tetragonal InNi$_{2}$Ti$_{2}$ [P4$_{2}$/mnm]; DFT-r2SCAN; E_above_hull 0.0 meV/atom; E$_{coh}$ per atom 4.66 eV per atom; DOS(E$_{F}$) 0.63 per eV per atom; band-structure Sommerfeld coefficient γ$_{band}$ 7.40 mJ/(mol K²); crystal density 7.40 g cm⁻³
NbAuAl [P-6m2]; DFT-r2SCAN; E_above_hull 113 meV/atom; E$_{coh}$ per atom 4.77 eV per atom; DOS(E$_{F}$) 0.64 per eV per atom; band-structure Sommerfeld coefficient γ$_{band}$ 4.53 mJ/(mol K²); crystal density 10.4 g cm⁻³; DFT+SOC formation energy -0.320 eV per atom
TiMo2 [Fmmm]; DFT-r2SCAN; E_above_hull 89 meV/atom; E$_{coh}$ per atom 5.37 eV per atom; DOS(E$_{F}$) 0.96 per eV per atom; band-structure Sommerfeld coefficient γ$_{band}$ 6.78 mJ/(mol K²); crystal density 8.41 g cm⁻³
orthorhombic IrNbPdTa [Pmmm]; DFT-r2SCAN; E_above_hull 84 meV/atom; E$_{coh}$ per atom 6.86 eV per atom; DOS(E$_{F}$) 0.71 per eV per atom; band-structure Sommerfeld coefficient γ$_{band}$ 6.68 mJ/(mol K²); crystal density 14.95 g cm⁻³; DFT+SOC formation energy -0.460 eV per atom
monoclinic Ca$_{3}$Fe$_{2}$Ni$_{4}$ [C2/m]; DFT-r2SCAN; E_above_hull 87 meV/atom; E$_{coh}$ per atom 3.82 eV per atom; DOS(E$_{F}$) 0.61 per eV per atom; band-structure Sommerfeld coefficient γ$_{band}$ 13.05 mJ/(mol K²); crystal density 4.77 g cm⁻³
monoclinic Mn$_{3}$Sc$_{2}$Si [C2]; DFT-r2SCAN; E_above_hull 47 meV/atom; E$_{coh}$ per atom 4.10 eV per atom; DOS(E$_{F}$) 0.77 per eV per atom; band-structure Sommerfeld coefficient γ$_{band}$ 10.92 mJ/(mol K²); crystal density 4.76 g cm⁻³
orthorhombic In$_{3}$La$_{4}$Sn [Pmm2]; DFT-r2SCAN; E_above_hull 16 meV/atom; E$_{coh}$ per atom 4.00 eV per atom; DOS(E$_{F}$) 0.61 per eV per atom; band-structure Sommerfeld coefficient γ$_{band}$ 11.52 mJ/(mol K²); crystal density 6.41 g cm⁻³; DFT+SOC formation energy -0.734 eV per atom
1T-vanadium(IV) sulfide (VS2); r2SCAN+rVV10; E_above_hull 27 meV/atom; E$_{coh}$ per atom 4.73 eV per atom; DOS(E$_{F}$) 0.15 per eV per atom; band-structure Sommerfeld coefficient γ$_{band}$ 1.05 mJ/(mol K²); crystal density 3.62 g cm⁻³
BaCa2Zn6 [P6/mmm]; DFT-r2SCAN; E_above_hull 58 meV/atom; E$_{coh}$ per atom 1.90 eV per atom; DOS(E$_{F}$) 0.60 per eV per atom; band-structure Sommerfeld coefficient γ$_{band}$ 12.69 mJ/(mol K²); crystal density 4.72 g cm⁻³
orthorhombic Cu$_{3}$Ga$_{2}$MnSe$_{6}$ [Fdd2]; DFT-r2SCAN; E_above_hull 5 meV/atom; E$_{coh}$ per atom 3.55 eV per atom; DOS(E$_{F}$) 0.25 per eV per atom; band-structure Sommerfeld coefficient γ$_{band}$ 7.1 mJ/(mol K²); crystal density 5.41 g cm⁻³
monoclinic Ge$_{5}$SSe$_{4}$ [C2/m]; DFT-r2SCAN; E_above_hull 120 meV/atom; E$_{coh}$ per atom 3.38 eV per atom; DOS(E$_{F}$) 0.001 per eV per atom; band-structure Sommerfeld coefficient γ$_{band}$ 0.02 mJ/(mol K²); crystal density 5.44 g cm⁻³
YScCr2B8 [P2/m]; DFT-r2SCAN; E_above_hull 10 meV/atom; E$_{coh}$ per atom 6.10 eV per atom; DOS(E$_{F}$) 0.04 per eV per atom; band-structure Sommerfeld coefficient γ$_{band}$ 1.2 mJ/(mol K²); crystal density 4.77 g cm⁻³